Calculated properties

Calculations on NaBi [P4/mmm] with PW91 yield a volume of the unit cell of 58.40 Å³ and a number of formula units Z of 1.

Calculations on Cl8Ga2V [C2/c] with r²SCAN+U+rVV10 yield a volume of the unit cell (Z = 4) of 1104 Å³.

Calculations on Al7Ca3Ni2 [R-3m] with DFT (PBE) yield a unit cell volume (hexagonal axes) of 680.0 Å³, a number of atoms in the cell of 36 and a volume per atom of 18.89 Å³.

Calculations on Ca2Ga3Si [Pmm2] with DFT (r2SCAN) yield a cell volume (6 atoms) of 133.1 Å³.